Calculated properties

alpha-Ti₃AlC₂ by rVV10 -> elastic modulus C33 292 GPa, elastic modulus C44 119 GPa, elastic modulus C66 136 GPa
intermetallic Au₃Zn₂ in Fdd2 by DFT-r2SCAN -> average net Bader charge per Au atom -0.41 e, average net Bader charge per Zn atom 0.62 e